r2SCAN with the gap of HSE06, with independent particles run on monoclinic RuYCaSrO6 [No. 7] finished: k (film, λ = 365 nm) = 0.44, film RI at 365 nm = 2.38